Calculated properties

Calculations on tetragonal GaCo₂Sc₃ [P4/mmm] with PBEsol+DMFT yield a largest local d moment surviving at long times in the paramagnet of 0.289 μB and a largest instantaneous d-shell moment m_inst of 1.430 μB. With PBEsol+DMFT, we obtain for tetragonal Ni₉Co₂Pt [P4/mmm] (at 4 GPa) a largest local d moment surviving at long times in the paramagnet of 1.418 μB, a largest instantaneous d-shell moment m_inst of 1.798 μB and an effective mass enhancement of 2.784. Calculations on tetragonal Pt₇Mn [I4/mmm] (cell parameters taken from TiPt₇) with PBEsol+DMFT yield a largest local d moment surviving at long times in the paramagnet of 4.024 μB and a largest instantaneous d-shell moment m_inst of 4.121 μB. With PBEsol+DMFT, we obtain for trigonal PdKS₆Br [P312] a largest local d moment surviving at long times in the paramagnet of 0.056 μB, a largest instantaneous d-shell moment m_inst of 0.832 μB and an effective mass enhancement of 1.014.